Simulation summary

At the TM level, Hf2ZrNbN4 in P-6m2 shows a cell volume V (Z = 1) of 90.99 Å³ and a volume per atom of 11.37 Å³.
At the DFT (PBE) level, CsNbCl6 in C2/c shows a unit-cell volume (Z = 4) of 1072 Å³.
According to r2SCAN+rVV10, Cs₂TeBr in Cmcm, #63 has a volume of the unit cell of 811.5 Å³ and a number of formula units Z of 4.
At the r2SCAN+rVV10 level, UInTl₂Te₄ in P2/m, #10 shows a unit cell volume of 274.0 Å³ and a number of formula units Z of 1.
According to HSE06 hybrid DFT, Sn₂SiGeO₈ in Pmma, #51 has a unit cell volume of 245.2 Å³ and a number of formula units Z of 2.
At the MACE-MPA-0 (machine-learned potential) level, SrBaO₄ in Cmmm, #65 shows a unit cell volume of 194.8 Å³ and a number of formula units Z of 2.
At the DFT (PBEsol) level, CsGeSbBr₆ in P312, #149 shows a volume of the unit cell of 359.8 Å³ and a number of formula units Z of 1.
At the r2SCAN+U level, SrFeScO4 in R3m shows a unit-cell volume (hexagonal axes) of 296.5 Å³ and a number of formula units Z of 3.
At the PET-MAD-S 1.6 (machine-learned potential) level, GaCuSe₂ in I4̄2m, #121 shows a conventional cell volume (Z = 4) of 381.9 Å³ and a volume per atom of 23.87 Å³.
According to r2SCAN meta-GGA, tI-Sn₅ZnNa₂ has a conventional cell volume of 908.5 Å³ and a number of formula units Z of 4.
According to DFT (PBEsol), AlFeHfMo in P4mm, #99 has a unit-cell volume of 60.96 Å³, a number of formula units Z of 1 and a volume per atom of 15.24 Å³.
According to r2SCAN meta-GGA, Zr2NiSi2 in C2/m has a unit-cell volume (Z = 4) of 320.0 Å³ and a volume per atom of 16.00 Å³.
According to SevenNet-0 (machine-learned potential), MnZnS₂ in R3m, #160 (remark: not the ground state) has a conventional cell volume (hexagonal axes) of 253.7 Å³ and a number of atoms in the cell of 12.
According to r2SCAN+rVV10, K2OsBr6 in C2/m has a conventional cell volume of 532.4 Å³, a number of formula units Z of 2 and a volume per atom of 29.58 Å³.
At the r2SCAN+rVV10 level, Ga₄SrTe₇ in Pmn2₁, #31 shows a cell volume V of 798.5 Å³ and a number of atoms in the cell of 24.
At the r2SCAN meta-GGA level, Mn₄Si in I4/m, #87 shows a cell volume V of 133.5 Å³, a number of formula units Z of 2 and a volume per atom of 13.35 Å³.
According to r2SCAN meta-GGA, RhAl in Cmme has a unit-cell volume (16 atoms) of 220.4 Å³ and a volume per atom of 13.78 Å³.
According to r2SCAN meta-GGA, Pt₂CoHf in I4/mmm, #139 has a cell volume V of 122.7 Å³ and a number of atoms in the cell of 8.
According to r2SCANh, InKSe₂ in I4̄2d, #122 has a conventional cell volume of 521.4 Å³, a number of atoms in the cell of 16 and a volume per atom of 32.59 Å³.
According to DFT (PBEsol), In3AlP2Sb2 in Amm2 has a cell volume V (16 atoms) of 453.8 Å³.
According to r2SCAN+D4, BeInN in P2₁/c, #14 has a cell volume V of 158.5 Å³ and a number of atoms in the cell of 12.
At the PBE+D3(BJ) level, rock-salt ZnO in Fm-3m shows a volume of the conventional unit cell of 79.01 Å³ and a number of formula units Z of 4.
According to r2SCAN meta-GGA, WTaNb₄ in P2/m, #10 has a unit cell volume of 105.5 Å³ and a number of atoms in the cell of 6.
At the WC level, RbYO2 in R-3m shows a volume of the conventional unit cell (hexagonal axes, 12 atoms) of 201.4 Å³.
According to r2SCAN meta-GGA, Fe₂CsN₂ in I4/mmm, #139 has a conventional cell volume of 156.0 Å³ and a number of formula units Z of 2.
According to HSE06 hybrid DFT, CdBe₂Se₂Te in Cmc2₁, #36 has a cell volume (24 atoms) of 526.7 Å³.
According to DFT (PBE), CrAs in Pnma has a unit-cell volume (Z = 4) of 123.9 Å³ and a volume per atom of 15.49 Å³.
At the DFT (PBE) level, BeMgO2 in P3m1 shows a volume of the unit cell (4 atoms) of 38.56 Å³.
According to PET-MAD-S 1.6+D3(BJ) (machine-learned potential), YLiBr₄ in C2/m, #12 has a unit cell volume of 349.8 Å³, a number of formula units Z of 2 and a volume per atom of 29.15 Å³.
According to r2SCAN meta-GGA, ZnHg₂CdS₄ in I4̄2m, #121 has a volume of the conventional unit cell of 385.0 Å³ and a number of formula units Z of 2.
According to r2SCAN meta-GGA, CaB₂C₆ in Fmm2, #42 has a volume of the unit cell of 410.0 Å³ and a number of atoms in the cell of 36.
At the r2SCAN meta-GGA level, GaZn₂LiO₄ in I4̄2m, #121 shows a unit cell volume of 180.3 Å³ and a number of atoms in the cell of 16.